First-principles data

Mg2KCl5 in No. 63 was studied in DFT-r2SCAN, where its effective hole mass along the crystallographic c axis equals 0.53 m0 and its hole eff. mass (a direction) equals 35 m0.

Rb2As2P in No. 69 was studied in r2SCAN+rVV10, where its mh* (∥ b) equals 0.41 m0, its hole eff. mass (a direction) equals 0.80 m0 and its effective hole mass along the crystallographic c axis equals 1.4 m0.

C10H4CuN5O2 in No. 2 was studied in r2SCAN+rVV10, where its hole mass along an axis tilted 3° from [10−1] equals 0.72 m0, its hole mass along an axis tilted 7° from [1−11] equals 7.2 m0 and its hole mass along an axis tilted 20° from [110] equals 27 m0.

In2Se3 in No. 44 was studied in r2SCAN+rVV10, where its hole eff. mass (a direction) equals 0.37 m0, its effective hole mass along the crystallographic c axis equals 1.8 m0 and its mh* (∥ b) equals 8.2 m0.